Simulation summary

Q: What does rev-vdW-DF2 give for carbon dioxide (CO2) (space group P42/mnm) (started as P42/mnm)?
A: The theoretical band gap is 6.4 eV.

Task: estimate the DFT-r2SCAN result for CaLa3Ni14 (space group R3m).
Answer: plasma frequency 2.37 eV, rms Fermi velocity 2.08 ×10⁵ m/s, resistivity times mean free path 20.7 ×10⁻¹⁶ Ω m², lowest plasma frequency 1.98 eV, highest plasma frequency 2.54 eV and resistivity times mean free path along best axis 18.1 ×10⁻¹⁶ Ω m²

Task: estimate the r2SCAN+rVV10 result for glassy Ge34Si35Te31 (remark: a learned potential made the glass; this method failed its lab check; its conductivities tend to be low).
Answer: Allen-Feldman thermal conductivity (100 K) 0.167 W/(m K), Allen-Feldman thermal conductivity (150 K) 0.182 W/(m K), Allen-Feldman thermal conductivity (200 K) 0.189 W/(m K), Allen-Feldman thermal conductivity (250 K) 0.193 W/(m K), Allen-Feldman thermal conductivity (400 K) 0.197 W/(m K) and Allen-Feldman thermal conductivity (500 K) 0.198 W/(m K)

Q: What does r2SCAN+U+rVV10 give for Tl2CuHgBr6 (space group C2/m)?
A: The volume is 31 Å³/atom.